DFT results

| formula | space group | system | functional | result |
|---|---|---|---|---|
| Hf2MoPt | P4/mmm | neutral O interstitial, 32-atom cell | vdW-DF2 | N(E) within ~0.4 eV of EF 0.674 states/eV per atom |
| Al6MoTi | P4/mmm, tetragonal | N_i^{0} center, calculated in a cell of 32 atoms | hybrid DFT (HSE06) | N(E) within ~0.4 eV of EF 0.169 states/eV per atom |
| Sn2CuSb3 | Cc, monoclinic | Bi_Sn center (site 2 of 2), 1-in-12 replacement | optB88-vdW | N(E) within ~0.4 eV of EF 0.244 states/eV per atom |
| Pt2CoFe | Cmmm, orthorhombic | - | DFT (r2SCAN) | N(E) within ~0.4 eV of EF 0.627 states/eV per atom; electron spin polarization in an energy window around EF -56.28 %; maximum site-projected spin moment 3.349 Bohr magnetons |
| Cu3MoTi4 | P4/mmm, tetragonal | - | DFT (PBEsol) | N(E) within ~0.4 eV of EF 1.080 states/eV per atom; electron spin polarization in an energy window around EF 3.41 %; maximum site-projected spin moment 0.555 Bohr magnetons |
| D8m W5Si3 | - | +0.8% (110) biaxial strain | DFT (r2SCAN) | N(E) within ~0.4 eV of EF 0.547 states/eV per atom; E_strain 3.068 meV/atom; mean in-plane stress σ∥ (positive = tensile) 4.113 GPa |
| Co7Fe5 | P3m1, trigonal | Ir_Co center (site 7 of 7), 14.3% Ir substitution | DFT (r2SCAN) | N(E) within ~0.4 eV of EF 0.998 states/eV per atom; electron spin polarization in an energy window around EF -58.13 % |
| NbTiC | Cm, monoclinic | - | DFT (PBEsol) | N(E) within ~0.4 eV of EF 0.698 states/eV per atom |